DFT results

## orthorhombic Ba2Ti3TaAs4O2 in Cmmm
DFT (PBEsol) results
net moment: 0.00 μB/formula unit

## RbDyO2 in R-3m
SOGGA results
remark: other calculations of this phase find no net moment
net moment: 5.0 μB/formula unit